Compound & Symmetry & Theory & Remark & Result \\
\hline
CaPd2SnSb & P4/nmm & r2SCAN meta-GGA & - & cell volume (10 atoms) 221.8 Å³ \\
TiOCl & Pmmn & vdW-DF2 & - & cell volume (Z = 2) 108.9 Å³; volume per atom 18.15 Å³ \\
MgIn$_2$HfO$_6$ (magnesium indium hafnium oxide) & R$\bar{3}$ & r2SCAN meta-GGA & - & cell volume (hexagonal axes) 371.0 Å³; number of formula units Z 3 \\
Ca$_6$VCo$_3$O$_{12}$ (calcium vanadium cobalt oxide) & C2 & PBE+U & - & cell volume 506.4 Å³; number of formula units Z 2 \\
KI & Fm-3m & PET-OMat-S (machine-learned potential) & - & cell volume (8 atoms) 371.4 Å³ \\
Ca$_2$Pd$_6$Ga intermetallic & C2/m & DFT (PBEsol) & - & cell volume 317.4 Å³; number of atoms in the cell 18 \\
CaCl4Mn & P2/m & r²SCAN+rVV10 & - & cell volume (Z = 1) 149.7 Å³ \\
SnGeO4 & Cmmm & rigid-ion Morse (force field) & - & cell volume 127.6 Å³; number of formula units Z 2; volume per atom 10.64 Å³ \\
HfTa$_2$Sb (hafnium tantalum antimonide) & P4$_2$/mmc & r2SCAN meta-GGA & - & cell volume (8 atoms) 153.3 Å³ \\
LiNi$_6$P$_4$ (lithium nickel phosphide) & P$\bar{6}$m2 & DFT-LDA & - & cell volume 122.9 Å³; number of formula units Z 1 \\
Sc$_4$InN$_5$ (scandium indium nitride) & C2/m & r²SCAN+rVV10 & - & cell volume 231.1 Å³; number of formula units Z 2 \\
Sn2Pb2SSe2Te & Pmm2 & r²SCAN+SOC & - & cell volume 239.6 Å³; number of formula units Z 1 \\
Ge2 Pd6 S1 & P$\bar{6}$2m & r²SCAN+rVV10 & - & cell volume (9 atoms) 132.6 Å³ \\
Mg2B2O5 & P-1 & r2SCAN meta-GGA & - & cell volume 169.7 Å³; number of atoms in the cell 18 \\
EuNi$_{12}$B$_6$ (europium nickel boride) & R$\bar{3}$m & r2SCAN meta-GGA & - & cell volume (hexagonal axes, 57 atoms) 571.7 Å³; volume per atom 10.03 Å³ \\
AlBiO$_4$ (aluminum bismuth oxide) & Cmmm & SevenNet-l3i5 (machine-learned potential) & - & cell volume 140.0 Å³; number of atoms in the cell 12 \\
Co1 Si1 Te1 & P2$_1$/c & r²SCAN+rVV10 & - & cell volume (Z = 4) 202.2 Å³ \\
Hf$_2$SnS$_6$ (hafnium tin sulfide) & C2/m & rev-vdW-DF2 & - & cell volume (18 atoms) 405.6 Å³ \\
Cr$_2$FeGaN (chromium iron gallium nitride) & P4/mmm & HSE06 hybrid DFT & doubtful & cell volume (Z = 1) 66.56 Å³ \\
O7 S1 Sn4 & R3 & DFT (PBEsol) & - & cell volume (hexagonal axes) 436.3 Å³; number of atoms in the cell 36 \\
LaScS2 & R-3m & SevenNet-l3i5 (machine-learned potential) & - & cell volume (hexagonal axes) 254.6 Å³; number of formula units Z 3 \\
Al1 As1 S1 Si1 & P3m1 & r²SCAN+D3(BJ) & - & cell volume 89.65 Å³; number of atoms in the cell 4; volume per atom 22.41 Å³ \\
Au$_5$Sn intermetallic & C2/m & TPSS & - & cell volume (Z = 2) 219.8 Å³ \\
LaNdAcMnPO3Te & P4/nmm & HSE06 hybrid DFT & - & cell volume (18 atoms) 377.1 Å³ \\
Sc$_4$La$_3$GaO$_{12}$ (scandium lanthanum gallium oxide) & P$\bar{1}$ & MACE-MPA-0 (machine-learned potential) & - & cell volume (Z = 1) 279.6 Å³; volume per atom 13.98 Å³ \\
La2PtAu & Amm2 & AM05 & - & cell volume (8 atoms) 203.7 Å³ \\
Al1 In1 N1 Sb1 & P3m1 & PET-MAD-S 1.6 (machine-learned potential) & - & cell volume (Z = 1) 86.27 Å³; volume per atom 21.57 Å³ \\
NbGe$_2$ (niobium germanide) & I4/mmm & PET-MAD-S 1.6 (machine-learned potential) & - & cell volume 97.27 Å³; number of atoms in the cell 6; volume per atom 16.21 Å³ \\
Al1 In3 P1 Sb3 & P3m1 & r2SCAN meta-GGA & - & cell volume 250.3 Å³; number of formula units Z 1 \\
Ca2Au9Zn2Sn & C222 & r2SCAN meta-GGA & - & cell volume (28 atoms) 539.6 Å³ \\
K$_2$O (potassium oxide) & P4$_2$/mnm & r2SCAN meta-GGA & - & cell volume 154.3 Å³; number of atoms in the cell 6; volume per atom 25.72 Å³ \\
RuO$_2$ (ruthenium oxide) & P4$_2$/mnm & DFT (PBEsol) & - & cell volume 61.71 Å³; number of atoms in the cell 6 \\